CaCu3O4 [Pm-3n] by r2SCAN+U, quasi-harmonic to first order, at constant pressure, with the electrons' part, if any => heat capacity at constant pressure at 300 K by r2SCAN+U 162.4 J/(mol K)
CoMg2O8V2 [Cmce] by r2SCAN+U => vibrational entropy (50 K) 6 J/(mol K), vibrational entropy (100 K) 39 J/(mol K), vibrational entropy (200 K) 129 J/(mol K), vibrational entropy (298 K) 213 J/(mol K), vibrational entropy (600 K) 400 J/(mol K), vibrational entropy (1000 K) 556 J/(mol K)
Yb2Sn [P63/mmc] by r2SCAN meta-GGA => cohesive energy 3.17 eV/atom, states at Fermi level 0.73 per eV per atom, unenhanced Sommerfeld coefficient 5.19 mJ/(mol K²), density 9.19 g/cm³, formation energy with spin-orbit coupling -0.722 eV/atom
HfTiZn2In [Amm2] by r2SCAN meta-GGA => cohesive energy 3.53 eV/atom, states at Fermi level 0.47 per eV per atom, unenhanced Sommerfeld coefficient 5.60 mJ/(mol K²), density 8.97 g/cm³, formation energy with spin-orbit coupling -0.257 eV/atom